Calculated properties

- gamma-MoC in P-6m2, -2% (0001) biaxial strain: DFT-HSE06 calculated band gap Eg 0.00 eV [experiment: unstrained MoC (phase not stated): band gap = 0 eV (a metal, no gap)]
- ErScS3 in Pnma: DFT-HSE06 (remark: 4f levels left out) calculated band gap Eg 2.70 eV
- amorphous Ge44S31Te18Se7: r2SCAN with HSE06's shift (remark: a learned potential made the glass) RI at 1550 nm 3.346
- FrRbK2OBr2 in I4mm: r2SCAN+D3(BJ)-ATM mean atomic volume 34.5 Å³/atom